compound	symmetry	method	result
manganese protactinium oxide Mn3Pa2O8	C2/m	r2SCAN+U	largest spin moment within a sphere 4.24 μB
MgMo2O2(PO4)2	P-1	r2SCAN+U	largest spin moment within a sphere 1.70 μB
calcium manganese oxide Ca4Mn4O11	P21	r2SCAN+U	largest spin moment within a sphere 3.11 μB; mean spin splitting in the top 1 eV of filled states 0.013 eV; mean spin splitting in the bottom 1 eV of empty states 0.019 eV
Ba3SrCo4O12	Pmm2	r2SCAN+U	largest spin moment within a sphere 0.97 μB; best other order less best altermagnet -36 meV per magnetic atom